Calculated properties

According to HSE06+SOC, electrons in KBe2(BO3)F2 in R32 has a Seebeck coefficient at 300 K and a carrier concentration of 1e+18 cm⁻³ of -424 uV/K, a Seebeck coefficient at 300 K and a carrier concentration of 1e+19 cm⁻³ of -232 uV/K and a Seebeck coefficient at 300 K and a carrier concentration of 1e+20 cm⁻³ of -79 uV/K.

According to HSE, a substitutional silicon impurity at the gallium site in Ba2GaNbO6 in Fm-3m (remark: further charges may be stable) has a donor level (+/0) above E_v of 4.05 eV and a donor level (+/0) below E_c of 0.76 eV.